First-principles data

When CoPtRuTa (Pmmm, No. 47) is calculated with DFT-r2SCAN, the ΔHf is -0.44 eV/atom.
When Sr2ZnO2Se (R3m) is calculated with DFT-r2SCAN, the ΔHf is -2.26 eV/atom.